KEuAu<sub>2</sub>As<sub>2</sub> (potassium europium gold arsenide) (No. 164) / PBEsol / cell volume (6 atoms): 148.4 Å³
anti-La2O3-type Mg<sub>3</sub>Sb<sub>2</sub> / WC / conventional cell volume: 128.6 Å³ / number of atoms in the cell: 5
Fe<sub>2</sub>Si (iron silicide) (No. 164) / PBEsol / unit-cell volume: 62.37 Å³ / number of formula units Z: 2
Al<sub>5</sub>Bi<sub>3</sub>GaP<sub>3</sub> (No. 25) / PBEsol / volume of the unit cell: 304.4 Å³ / number of atoms in the cell: 12
Br<sub>2</sub>CaCl<sub>4</sub>Gd<sub>2</sub>NaO<sub>5</sub>Y<sub>3</sub> (No. 8) / r2SCAN / unit cell volume: 859.7 Å³ / number of formula units Z: 2 / volume per atom: 23.88 Å³
Ta<sub>3</sub>W<sub>2</sub>Rh intermetallic (No. 123) / HSE06 / volume of the conventional unit cell (6 atoms): 98.96 Å³
Cs<sub>2</sub>F<sub>4</sub>O<sub>2</sub>W (No. 8) / r2SCAN / unit cell volume (18 atoms): 344.3 Å³
In<sub>2</sub>SnBi intermetallic (No. 99) / r²SCAN+rVV10 / volume of the unit cell (Z = 1): 110.7 Å³
TaRuPtPd intermetallic (No. 47) / PET-MAD-S 1.6 (machine-learned potential) / volume of the unit cell: 60.35 Å³ / number of atoms in the cell: 4
CuScTi11O24 (P-1) / r²SCAN+U / unit cell volume (74 atoms): 850.3 Å³
Mn<sub>4</sub>NNa<sub>4</sub>P<sub>3</sub> (No. 99) / r2SCAN / cell volume V: 212.2 Å³ / number of atoms in the cell: 12 / volume per atom: 17.68 Å³
ErBiW<sub>2</sub>O<sub>9</sub> (erbium bismuth tungsten oxide) (No. 62) / r²SCAN0 / unit cell volume (52 atoms): 694.2 Å³
Ca<sub>2</sub>PtO<sub>4</sub> (calcium platinum oxide) (No. 65) / WC / cell volume (14 atoms): 199.9 Å³
YCo<sub>2</sub>Al<sub>2</sub> intermetallic (No. 139) / r2SCAN / unit cell volume: 158.2 Å³ / number of atoms in the cell: 10
TaCo<sub>6</sub>Ge<sub>6</sub> (tantalum cobalt germanide) (No. 191) / r2SCAN / unit cell volume (13 atoms): 164.0 Å³ / volume per atom: 12.61 Å³
Cs2Ba25Ti2O28 (P4mm) / r²SCAN+rVV10 / unit cell volume (Z = 1): 1358 Å³ / volume per atom: 23.83 Å³
Ga<sub>8</sub>N<sub>5</sub>P<sub>3</sub> (No. 156) / r2SCAN / unit cell volume: 230.6 Å³ / number of atoms in the cell: 16 / volume per atom: 14.41 Å³
AgAlSe<sub>2</sub> (silver aluminum selenide) (No. 156) / r2SCAN / unit cell volume: 85.61 Å³ / number of formula units Z: 1 / volume per atom: 21.40 Å³
PdNiAuZn intermetallic (No. 131) / PBEsol (remark: doubtful: the cells may differ in a second way, such as a distortion that only some of them made, so their differences needn't come from the stated change) / cell volume V: 109.8 Å³ / number of atoms in the cell: 8 / volume per atom: 13.72 Å³
ScMnGe (scandium manganese germanide) (No. 129) / PET-OMat-S (machine-learned potential) / conventional cell volume: 100.4 Å³ / number of atoms in the cell: 6
B1 IK / PBEsol / cell volume: 340.7 Å³ / number of atoms in the cell: 8
CsZn2Cl5 (P31m) / r²SCAN+rVV10 / cell volume V: 216.6 Å³ / number of atoms in the cell: 8
CrIr3Si4 (R3) / PET-OMat-S (machine-learned potential) / volume of the unit cell (hexagonal axes, 24 atoms): 326.8 Å³
InCrNbO<sub>7</sub> (indium chromium niobium oxide) (No. 147) / r²SCAN+rVV10 / volume of the conventional unit cell: 265.2 Å³ / number of atoms in the cell: 20
Sr<sub>2</sub>Ni<sub>2</sub>Cu intermetallic (No. 164) / r2SCAN / unit-cell volume (5 atoms): 128.4 Å³
BaCaSeTe (R3m) / PBEsol / volume of the conventional unit cell (hexagonal axes): 398.3 Å³ / number of formula units Z: 3
BAlP2 (P3m1) / LDA / cell volume (4 atoms): 62.18 Å³
As<sub>2</sub>Cs<sub>2</sub>SSe<sub>4</sub>Te (No. 1) / HSE06 (remark: doubtful: it relaxed to a cell whose proportions differ from the given one's by over 8%) / unit cell volume: 373.1 Å³ / number of formula units Z: 1 / volume per atom: 37.31 Å³
Zr<sub>2</sub>PdMn<sub>3</sub>Al<sub>2</sub> intermetallic (No. 156) / SOGGA / unit cell volume: 127.5 Å³ / number of atoms in the cell: 8
Zn<sub>2</sub>Al<sub>5</sub>P<sub>9</sub> (zinc aluminum phosphide) (No. 119) / r2SCAN / volume of the conventional unit cell: 639.7 Å³ / number of atoms in the cell: 32
MoNbSe<sub>2</sub>Te<sub>2</sub> (No. 187) / LDA / cell volume V (6 atoms): 131.7 Å³
IrRu<sub>4</sub>Ag intermetallic (No. 156) / HSE06 / conventional cell volume (Z = 1): 83.99 Å³